Formula & Symmetry & Theory & Result \\
\hline
Eu3AsSe2 & Immm & r²SCAN+rVV10 & site moments (As) -0.18 μB; site moments (Se) -0.09 μB \\
CsRuP2O7 & C2 & r²SCAN & site moments (Ru) 0.63 μB \\
Co$_2$PbCsBr$_8$ & R$\bar{3}$, #148 & r²SCAN+U+rVV10 & site moments (Pb) -0.08 μB; site moments (Co) 2.55 μB \\
Cs2KSb2 & C2/c & r²SCAN+rVV10 & site moments (Cs) 0.03 μB; site moments (Sb) 0.15 μB \\
PaH$_2$Cl$_2$ & R$\bar{3}$m, #166 & r²SCAN+rVV10 & site moments (Pa) 0.68 μB \\
CeCu3Mn4O12 & Im-3 & r²SCAN+U & site moments (Ce) 0.09 μB; site moments (Cu) -0.62 μB; site moments (Mn) 3.09 μB; site moments (O) -0.11 μB \\
Fe$_8$Ta$_3$Mg & P3m1, #156 & r²SCAN & site moments (Mg) -0.13 μB \\
IrRhMgO$_6$ & P$\bar{3}$1c, #163 & r²SCAN & site moments (Rh) 0.40 μB; site moments (Ir) 0.61 μB; site moments (O) 0.20 μB \\
Rh$_2$Mn$_3$Te$_8$ & C2/m, #12 & r²SCAN+rVV10 & site moments (Rh) 0.09 μB \\
FeMnLaSrO$_6$ & Cm, #8 & r²SCAN+U & site moments (Mn) 2.78 μB; site moments (Fe) 3.91 μB \\
TiCr$_2$NiO$_6$ & R3, #146 & r²SCAN+U & site moments (Ni) -1.65 μB \\
AlMn$_5$Zr & Pnma, #62 & r²SCAN & site moments (Zr) -0.29 μB; site moments (Al) -0.04 μB \\